Calculated properties

Within r2SCAN+U, MgNiSiO4 olivine is found to have a m_e* of 15.00 m_e.
Sr3NiAu (space group C2/m) was studied in r²SCAN, where its enthalpy of formation equals -0.31 eV/atom.
ordered K1.5Li0.5O (space group Ibam) was studied in r²SCAN, where its lowest optical phonon frequency at Γ (imaginary shown as negative) equals 43.32 1/cm.
Within r²SCAN, Rb2BaP2O7 (space group R32) is found to have a DOS effective mass m_d* of the conduction band of 0.52 m_e, a conduction-band effective DOS at 300 K of 9.5e+18 cm⁻³, an energy separation to the next conduction band of 1.94 eV, an effective mass of holes of 6.1 m_e, a hole DOS effective mass of 6.6 m_e and a 300 K effective density of valence-band states N_V of 4.3e+20 cm⁻³.
Within QSGW, K2Te (space group Fm-3m) (on the r2SCAN+rVV10 structure) is found to have a computed minimum direct band gap of 4.89 eV.
ScPd3Au3 (space group R-3) was studied in r²SCAN, where its enthalpy of formation equals -0.50 eV/atom.
Na3IrO4 (space group Cmmm) (at 600 K) was studied in r²SCAN, where its median free path ℓ of the phonons that carry heat equals 6.4 nm, its κ-weighted median phonon speed equals 2.9 km/s and its median τ_ph (heat carriers) equals 2.3 ps.
Bi7Zn16AlV8O48 (space group P1) was studied in r²SCAN, where its V/N equals 12.9 Å^3/atom.
Within r²SCAN, Ta5NbIr2 (space group P-4m2) is found to have a plasma energy ħω_p of 3.86 eV, an rms electron group velocity at E_F of 5.49 ×10⁵ m/s and a ρ·λ of 18.5 ×10⁻¹⁶ Ω m².
Within r²SCAN, MnIn2AlS6 (space group C2/c) (at 300 K) is found to have an intragrain lattice thermal conductivity along a for a grain size of 100 nm of 1.0 W m⁻¹ K⁻¹, a lattice thermal conductivity κ_L of an individual 100 nm crystallite along the b axis of 1.1 W m⁻¹ K⁻¹ and a κ_L along c in a single 100 nm grain of 1.2 W m⁻¹ K⁻¹.
ZnGeF4 (space group Pnma) was studied in r²SCAN, where its density equals 3.69 g cm⁻³, its formation energy with respect to competing phases equals 63 meV atom⁻¹ and its cohesive energy equals 3.83 eV/atom.
Within r²SCAN, YAu2(SO4)4 (space group C2/m) (600 K) is found to have a median group velocity v_g of the heat carriers in the most thermally resistive direction of 1.6 km/s and a median relaxation time τ of the heat carriers in the most thermally resistive direction of 3.7 ps.
I-43d Cu15Si4(100) on P3221 CaIr2P2(10-10) was studied in r2SCAN+rVV10, where its minimum atom–atom distance between film and substrate equals 2.25 Å and its interface dipole equals 1.24 eV.
CaMgCu4 (space group F-43m) was studied in r²SCAN, where its Im ε_inter at ħω = 0.5 eV equals 72, its Im ε_inter at ħω = 0.75 eV equals 47, its Im ε_inter at ħω = 1 eV equals 25, its Im ε_inter at ħω = 1.25 eV equals 20, its Im ε_inter at ħω = 1.5 eV equals 19 and its Im ε_inter at ħω = 2 eV equals 11.
Within r²SCAN, Sc2Pt5Ga (space group Pbam) is found to have a V/N of 15.8 Å^3/atom.
Within HSE06, tetragonal triuranium silicide (remark: in its own antiferromagnetic order) is found to have a magnetic moment of 0.00 μ_B/atom.
Within r²SCAN, SrCaPdCu (space group Amm2) is found to have a reflectivity (450 nm) of 44 %, a reflectivity (550 nm) of 55 %, a reflectivity (633 nm) of 59 % and a reflectivity (650 nm) of 59 %.
Ga3Al2P3As2 (space group R3m) was studied in r²SCAN, where its V/N equals 21.3 Å^3/atom.
SrCu2O2 (space group I41/amd) was studied in HSE06, where its static ε_r equals 14.0.
Interstitial Na in amorphous LaAlO3 (mean over sites) was studied in HSE06 (remark: this method missed its lab check; a learned potential made the glass; only 2 of 6 sites gave a value), where its vertical level position in the gap measured from E_V, charge change 0 to +1 equals 3.52 eV and its vertical transition level (0 → +1), depth below the conduction band minimum equals 1.72 eV.
Within r2SCAN+U, Na3Cr3MoO8 (space group C2/m) is found to have a V/N of 11.2 Å^3/atom.
CuHg2TeO6 (space group C2/m) was studied in r2SCAN+U, where its ⟨q_Bader⟩(Cu) equals 1.28 e, its ⟨q_Bader⟩(Hg) equals 1.13 e, its ⟨q_Bader⟩(Te) equals 3.37 e and its ⟨q_Bader⟩(O) equals -1.15 e.
Within r²SCAN, Hf4IrAs (space group P4/mcc) is found to have an Im ε_inter at ħω = 0.5 eV of 83, an Im ε_inter at ħω = 0.75 eV of 46, an Im ε_inter at ħω = 1 eV of 31, an Im ε_inter at ħω = 1.25 eV of 32, an Im ε_inter at ħω = 1.5 eV of 28 and an Im ε_inter at ħω = 2 eV of 17.
WRh5Pt6 (space group Immm) was studied in r²SCAN, where its density of states at the Fermi level with spin-orbit coupling equals 1.09 per eV per atom and its cohesive energy with SOC equals 5.53 eV/atom.